Calculated properties

Compound, Symmetry, Case, Method, Remark, Result
Pt5PbP, P4/mmm, +1.2% biaxial strain in the (110) plane, DFT (r2SCAN), -, calculated energy band gap 0.00 eV
ErBi, Fm-3m, electrons, r2SCAN + spin-orbit coupling, "The undoped crystal's own electrons and holes change the coefficient by 10 μV/K or more up to 10²¹ per cm³ at 300 K, up to 10²¹ at 600 K and up to 10²¹ at 900 K, and the second set's often at heavier doping and lower temperature too. Those values hang on the overlap, and on giving electrons and holes the same relaxation time. r2SCAN can close a real gap. In the DFT code and without spin-orbit coupling, HSE06 gives these bands no gap", thermoelectric power (TEP) at 300 K with doping of 1e+18 per cubic centimetre -6 μV/K; thermoelectric power (TEP) at 300 K with doping of 1e+19 per cubic centimetre -6 μV/K; thermoelectric power (TEP) at 300 K with doping of 1e+20 per cubic centimetre -7 μV/K; thermoelectric power (TEP) at 300 K with doping of 1e+21 per cubic centimetre -8 μV/K
melt-quenched amorphous Ta0.51Ti0.31Al0.18O2.165, -, -, r2SCAN with HSE06's shift, a learned potential made the glass, calculated optical gap E_opt from Tauc extrapolation 4.440 eV; RI at 633 nm 2.102
SbSiTe4, P-1, -, r2SCAN+rVV10, -, calculated energy band gap 0.39 eV
Al2CuMg, "Cmcm, no. 63", -, DFT (r2SCAN), -, percent change in lattice parameter a per 1% change in volume 0.35; per cent change in b-axis length for a unit-cell volume change of 1 per cent 0.35; Δc/c_0 in percent at a ΔV/V_0 of 1% 0.30
InAg5F8, "I-4, no. 82", -, DFT (r2SCAN), -, cell length a 7.119 Å; unit-cell parameter c 7.281 Å
WSc2MgTe6, "C2/m, no. 12", -, r2SCAN+rVV10, -, mass per unit volume 6.15 g/cc; E_compound − E_competing phases 148 meV atom⁻¹; atomisation energy per atom 4.18 eV atom⁻¹
ordered AuBr0.75Cl0.25, "Cmm2, no. 35", -, r2SCAN+rVV10 shifted to the HSE06 gap, -, index of refraction along a at a wavelength of 589 nm 2.61; refractive index for 589 nm light polarised parallel to the b-axis 2.61; refractive index along the c axis at 589 nm 2.44
Ag4TlSe3 (001) surface, "P4/mmm, no. 123", -, DFT (r2SCAN), -, work function Φ 4.35 eV
Heusler AlHfCu2, -, -, DFT-PBEsol, -, rigidity modulus 56 GPa; Young's modulus E 149 GPa
CuLa2BaS4, "Cmcm, no. 63", -, r2SCAN+rVV10, -, "ε″ (interband, 3 eV) 3.8; ε″ (interband, 5 eV) 5.1"
AlYGe, "I4/mmm, no. 139", -, DFT (r2SCAN), -, electronic density of states near the Fermi level (within about 0.4 eV) 0.392 states/eV per atom
ZnCu3O4, "P-1, no. 2", -, DFT (r2SCAN), -, mass per unit volume 6.57 g/cc; E_compound − E_competing phases 75 meV atom⁻¹; atomisation energy per atom 3.98 eV atom⁻¹
ZrPt2Cu, Pmmn, -, DFT (r2SCAN), -, upper edge of the occupied d band -0.50 eV
digallium pentatelluride, "Cmc2_1, no. 36", T/K = 300, r2SCAN+rVV10, -, "median heat-carrier speed in the least thermally conductive direction 0.93 km s⁻¹; median phonon lifetime (heat-carrying modes, minimum-κ direction) 42 ps"
HgPd5P, "P4/mmm, no. 123", -, DFT (r2SCAN), -, rigidity modulus 48.8 GPa; Young's modulus E 133 GPa; transverse contraction ratio 0.36; mass per unit volume 11.6 g/cc; bulk modulus 163 GPa; Ranganathan–Ostoja-Starzewski anisotropy index 0.95